First-principles data

Task: estimate the r2SCAN+rVV10 result for La2RuI (space group P6_3/mmc).
Answer: total magnetic moment per atom 0.00 μB/atom

Task: estimate the r2SCAN+rVV10 result for SrCaAg2I6 (space group R-3).
Answer: total magnetic moment per atom 0.00 μB/atom

Task: estimate the r²SCAN result for CaHo3Ni4B16 (space group I4mm) (remark: 4f moments left out).
Answer: total magnetic moment per atom 0.00 μB/atom

Task: estimate the r2SCAN+D3 result for NaNH2 (sodium amide) (space group Cmcm).
Answer: total magnetic moment per atom 0.00 μB/atom

Q: What does r2SCAN0 give for CdSnF6 (space group R-3)?
A: The total magnetic moment per atom is 0.00 μB/atom.

Q: What does r²SCAN give for KLaMg4P4 (space group P2/c)?
A: The total magnetic moment per atom is 0.00 μB/atom.

Q: What does r²SCAN give for BaLa2SiN4 (space group I-42d)?
A: The total magnetic moment per atom is 0.00 μB/atom.

Q: What does HSE give for NbZrCrN3 (space group I4mm)?
A: The total magnetic moment per atom is 0.02 μB/atom.

Q: What does r2SCAN+U give for FeScSi2O7 (space group C2)?
A: The total magnetic moment per atom is 0.00 μB/atom.

Q: What does r2SCAN+rVV10 give for Y2SbO2 (space group I4/mmm)?
A: The total magnetic moment per atom is 0.00 μB/atom.

Task: estimate the r²SCAN result for CsBaInTe3 (space group Cmcm).
Answer: total magnetic moment per atom 0.00 μB/atom

Task: estimate the r2SCAN+rVV10 result for AgTaOCl4 (space group C2).
Answer: total magnetic moment per atom 0.00 μB/atom

Q: What does r2SCAN+rVV10 give for Sr2ZnGeN (space group P21/m)?
A: The total magnetic moment per atom is 0.04 μB/atom.

Q: What does r2SCAN+U give for NaFe5O8 (space group F-43m)?
A: The total magnetic moment per atom is 1.07 μB/atom.

Task: estimate the r²SCAN result for YbCoC2 (space group Amm2).
Answer: total magnetic moment per atom 0.23 μB/atom

Q: What does r²SCAN give for NaLaCr2O8 (space group I-4)?
A: The total magnetic moment per atom is 0.00 μB/atom.

Q: What does r²SCAN give for BaCd2Sb2 (space group P-3m1)?
A: The total magnetic moment per atom is 0.00 μB/atom.

Task: estimate the r²SCAN result for Ba2BiNbO6 (space group I4/m).
Answer: total magnetic moment per atom 0.00 μB/atom

Q: What does GGA-PBE give for Er4Pt7Al6 (space group Im-3m) (remark: 4f moments left out)?
A: The total magnetic moment per atom is 0.00 μB/atom.

Q: What does r2SCAN+rVV10 give for NaNi2F8 (space group P-1) (remark: the magnetic order is undecided)?
A: The total magnetic moment per atom is 0.09 μB/atom.

Task: estimate the r²SCAN result for Ca2CdP2 (space group Cmc2_1).
Answer: total magnetic moment per atom 0.00 μB/atom

Q: What does optB86b-vdW give for ZnGe2P2Se2 (space group Pm)?
A: The total magnetic moment per atom is 0.00 μB/atom.

Q: What does r2SCAN+rVV10 give for Tl2SeO3 (thallium selenite) (space group Cm)?
A: The total magnetic moment per atom is 0.00 μB/atom.

Q: What does r2SCAN+rVV10 give for anticotunnite lithium sulfide?
A: The total magnetic moment per atom is 0.00 μB/atom.